crystal  symmetry  system  theory  result
BaGe2Te3  P-3m1  -  PBEsol  lowest zone-center optical phonon frequency (negative if imaginary) -25.69 cm⁻¹
Ge5Si3  Cm  +1% biaxial strain in the (010) plane  PET-OMat-S (machine-learned potential)  lowest zone-center optical phonon frequency (negative if imaginary) 71.93 cm⁻¹
barium metaantimonate  Pbam  -  PET-OMat-S+D3(BJ) (machine-learned potential)  lowest zone-center optical phonon frequency (negative if imaginary) 63.24 cm⁻¹
columbium carbide  Pm-3m  -  SevenNet-0 (machine-learned potential)  lowest zone-center optical phonon frequency (negative if imaginary) 130.3 cm⁻¹
α-platinic oxide  P63mc  (0001) biaxial strain, ε = +1%  rev-vdW-DF2  lowest zone-center optical phonon frequency (negative if imaginary) 32.42 cm⁻¹; Tr(κL)/3 at 300 K 229.5 W/m-K; lattice thermal conductivity perpendicular to the c axis at 300 K 342.5 W/m-K; mean κ_lat of the monoisotopic crystal at T = 300 K 244.4 W/m-K
BaLuO6I  P312  +3% biaxial strain in the (0001) plane  HSE06  lowest zone-center optical phonon frequency (negative if imaginary) 85.04 cm⁻¹
lithium sodium indium chloride Li2NaInCl6  R3  -  MACE-MPA-0 (machine-learned potential)  lowest zone-center optical phonon frequency (negative if imaginary) 76.44 cm⁻¹
Ge  P43212  +3.38% shear strain between [110] and [001]  PBEsol  lowest zone-center optical phonon frequency (negative if imaginary) 48.97 cm⁻¹
Li-Ni-Au compound LiNi2Au9  P-3m1  -  r2SCAN  lowest zone-center optical phonon frequency (negative if imaginary) 35.67 cm⁻¹
Ta2Co  I4/mcm  -  MACE-MPA-0 (machine-learned potential)  lowest zone-center optical phonon frequency (negative if imaginary) 90.36 cm⁻¹
SrCuSeF  P4/nmm  -  PET-OMAD-S (machine-learned potential)  lowest zone-center optical phonon frequency (negative if imaginary) 52.26 cm⁻¹
CuAgGeS2Te  Cm  -  r2SCAN  lowest zone-center optical phonon frequency (negative if imaginary) 40.21 cm⁻¹
ZrRuIrAl  F-43m  -  SG4  lowest zone-center optical phonon frequency (negative if imaginary) 192.1 cm⁻¹
barium vanadium oxide Ba2V3O9  P21  +0.75% strain applied along the [001] axis  r2SCAN  lowest zone-center optical phonon frequency (negative if imaginary) 47.27 cm⁻¹
Sc2SiGeO7  Cm  -  r2SCAN  lowest zone-center optical phonon frequency (negative if imaginary) 106.4 cm⁻¹; orientationally averaged electronic relative permittivity εr,∞ 3.448; zero-frequency electronic refractive index (directional average) 1.857
gallium aluminum indium nitride Ga4AlInN6  Cmmm  -  HSE06  lowest zone-center optical phonon frequency (negative if imaginary) 128.7 cm⁻¹